{"compound": "YIr2Ga2", "space_group": "P4/nmm", "method": "r2SCAN meta-GGA", "N_4d(E_F) of Y in states/(eV·Y atom)": 0.47, "N_5d(E_F) of Ir in states/(eV·Ir atom)": 0.35, "N_4s(E_F) of Ga in states/(eV·Ga atom)": 0.048, "N_4p(E_F) of Ga in states/(eV·Ga atom)": 0.30}
{"compound": "tetragonal Sr(PF6)2", "space_group": "P-4m2", "method": "r2SCAN+rVV10", "energy above the convex hull [meV/atom]": 3, "cohesion energy [eV atom⁻¹]": 4.46, "crystal density [g cm⁻³]": 3.07}
{"compound": "monoclinic SbP5", "space_group": "Cm", "system": "for T = 300 K", "method": "r2SCAN+rVV10", "a-axis lattice thermal conductivity of a single 100 nm grain [W m-1 K-1]": 1.6, "b-axis κ_ph within one 100 nm crystallite [W m-1 K-1]": 13, "phonon thermal conductivity in the c direction inside one 100 nm grain [W m-1 K-1]": 0.81}
{"compound": "monoclinic Cs2HgSnI4 (cesium mercury tin iodide)", "space_group": "C2/m", "method": "r2SCAN+rVV10", "energy above the convex hull [meV/atom]": 80, "cohesion energy [eV atom⁻¹]": 2.49, "crystal density [g cm⁻³]": 5.14, "E_form (SOC) [eV atom⁻¹]": -1.016}
{"compound": "trigonal Mg2MnHgTe4 (magnesium manganese mercury telluride)", "space_group": "P3m1", "method": "TASK", "remark": "not the ground state", "magnetic moment [μ_B/atom]": 0.62}
{"compound": "monoclinic Cs3PrTm2Se6 (cesium praseodymium thulium selenide)", "space_group": "C2/m", "method": "r2SCAN+rVV10", "nearest-neighbour Tm–Se distance [angstrom]": 2.85, "nearest-neighbour Pr–Se distance [angstrom]": 2.98, "nearest-neighbour Cs–Se distance [angstrom]": 3.51}
{"compound": "orthorhombic VMoAs2 (vanadium molybdenum arsenide)", "space_group": "Pmc21", "method": "r2SCAN meta-GGA", "ratio of the second-largest to the largest principal plasma energy": 0.92, "solar absorptivity of a planar surface [%]": 47, "visible light transmittance of a film 200 nm thick [%]": 0.00, "plasmonic quality factor −ε_1/ε_2 at 555 nm": 0.00, "spectral reflectance at 555 nm [%]": 47, "polarised reflectance contrast ΔR at 555 nm [points]": 3}
{"compound": "Ni(C2H8N2)(C2O4)", "space_group": "C2/m", "method": "r2SCAN+rVV10", "m*_DOS,h [m_0]": 9.1, "effective DOS N_v (T = 300 K) [cm⁻³]": 6.9e+20, "valence-band separation E_v1 − E_v2 within the VBM spin channel [eV]": 0.53}
{"compound": "trigonal Ni2CoAl3 intermetallic", "space_group": "P3m1", "method": "DFT (PBEsol)", "incompressibility [GPa]": 145}
{"compound": "monoclinic Ag2Al2TeS3", "space_group": "C2", "system": "Te on the Al site", "method": "r2SCAN with HSE06 band edges", "emission linewidth at 300 K for electron capture by the +1 charge state [eV]": 0.38}
{"compound": "Ba3InAl2O8", "space_group": "C2/m", "method": "r2SCAN shifted to the HSE06 gap", "theoretical onset–gap separation (E_onset − E_gap) [eV]": 0.14, "threshold energy for direct absorption of 10 per micrometer [eV]": 2.53, "589 nm absorption coefficient due to k-conserving transitions [per μm]": 0.00, "ideal solar cell efficiency for a 0.5 μm thick absorber with direct absorption only [%]": 12.8}
{"compound": "monoclinic SrHOCl", "space_group": "C2/m", "method": "HSE06+BSE", "exciton binding energy (lowest direct state) [eV]": 0.899, "first bright exciton energy E_X [eV]": 5.501, "BSE refractive index at 589 nm": 1.760}